Calculated properties

tetragonal ScRuSn2 [P4/nmm] | r2SCAN meta-GGA | volume of the conventional unit cell (8 atoms): 167.4 Å³
tetragonal GeReF8 [P4/mbm] | r2SCAN+rVV10 | volume of the conventional unit cell: 235.2 Å³ | number of atoms in the cell: 20
Lu2Cu2SrPbSe6 [Amm2] | HSE06 hybrid DFT | volume of the conventional unit cell: 572.1 Å³ | number of formula units Z: 2
VZr2N3 [I4/mmm] | DFT (PBEsol) (remark: not the ground state) | volume of the conventional unit cell (12 atoms): 131.5 Å³
cubic In4AsSb3 [P-43m] | r2SCAN meta-GGA | volume of the conventional unit cell: 267.9 Å³ | number of formula units Z: 1
tetragonal AgCuTl2S4 [I-4] | MACE-MPA-0 (machine-learned potential) | volume of the conventional unit cell: 393.0 Å³ | number of formula units Z: 2
orthorhombic AgCd2AlTe4 [Amm2] | DFT (PBEsol) | volume of the conventional unit cell (32 atoms): 1026 Å³
tetragonal CrZrO4 [I4_1/a] | r2SCAN+U | volume of the conventional unit cell (Z = 4): 251.5 Å³
monoclinic europium oxysulfate [C2/c] | r2SCAN+rVV10 | volume of the conventional unit cell (36 atoms): 441.7 Å³
monoclinic TaW15B16 [C2] | r2SCAN meta-GGA | volume of the conventional unit cell (Z = 2): 665.0 Å³ | volume per atom: 10.39 Å³
monoclinic CsAgAsCl6 [C2] | r2SCAN meta-GGA | volume of the conventional unit cell: 609.3 Å³ | number of atoms in the cell: 18
In4AlSb5 [R3m] | r2SCANh | volume of the conventional unit cell (hexagonal axes): 1010 Å³ | number of formula units Z: 3
tetragonal Pb2SeTe [P4/mmm] | DFT (PBE) | volume of the conventional unit cell (4 atoms): 131.6 Å³
orthorhombic RbPuTeCl2 [Cmcm] | r2SCAN+rVV10 | volume of the conventional unit cell: 686.0 Å³ | number of formula units Z: 4
orthorhombic Sr2PdO3 [Immm] | DFT (PBEsol) | volume of the conventional unit cell (Z = 2): 177.7 Å³ | volume per atom: 14.81 Å³
orthorhombic Ti4ZnO2 [Cmcm] | r2SCAN meta-GGA | volume of the conventional unit cell: 343.6 Å³ | number of formula units Z: 4
orthorhombic Ge2SeTe [Pmn2_1] | rev-vdW-DF2 | volume of the conventional unit cell: 206.5 Å³ | number of atoms in the cell: 8 | volume per atom: 25.82 Å³
rhombohedral InGaN2 [R3m] | revPBE+D3 | volume of the conventional unit cell (hexagonal axes): 165.8 Å³ | number of formula units Z: 3 | volume per atom: 13.82 Å³
trigonal NbVS3Te [P3m1] | HSE06+D3(BJ) | volume of the conventional unit cell (6 atoms): 113.2 Å³
trigonal WSnS3Se [P3m1] | PBE+D3(BJ) | volume of the conventional unit cell: 120.8 Å³ | number of formula units Z: 1
trigonal Ca24BiCo5O36 [P-3] | r2SCAN+U | volume of the conventional unit cell: 816.4 Å³ | number of formula units Z: 1
ordered cubic perovskite lead indium niobate | MS0 | volume of the conventional unit cell (40 atoms): 554.2 Å³
bcc ruthenium metal | rev-vdW-DF2 | volume of the conventional unit cell: 27.87 Å³ | number of atoms in the cell: 2
tetragonal LiTlS [P4/nmm] | DFT-LDA | volume of the conventional unit cell: 119.7 Å³ | number of formula units Z: 2
Mo2S3Se [C2/m] | r2SCAN+D3(BJ) | volume of the conventional unit cell (24 atoms): 445.2 Å³ | volume per atom: 18.55 Å³
tetragonal Cs2SF6 [P4mm] | r2SCAN meta-GGA | volume of the conventional unit cell: 182.4 Å³ | number of atoms in the cell: 9
Au [Im-3m] | LAK | volume of the conventional unit cell: 38.68 Å³ | number of atoms in the cell: 2
GdPdGa [P-62m] | r2SCAN meta-GGA | volume of the conventional unit cell: 179.6 Å³ | number of formula units Z: 3 | volume per atom: 19.95 Å³
zinc-blende magnesium sulphide | HSE06 hybrid DFT | volume of the conventional unit cell (8 atoms): 181.6 Å³ | volume per atom: 22.70 Å³
cubic Sr2ZrFeO6 [Fm-3m] | DFT (PBEsol) (remark: doubtful) | volume of the conventional unit cell (40 atoms): 480.1 Å³
Ti6VRh5 [Cmmm] | MACE-MPA-0 (machine-learned potential) | volume of the conventional unit cell: 356.6 Å³ | number of formula units Z: 2 | volume per atom: 14.86 Å³
Zr3HgO [Cmcm] | r2SCAN+rVV10 | volume of the conventional unit cell: 358.6 Å³ | number of atoms in the cell: 20 | volume per atom: 17.93 Å³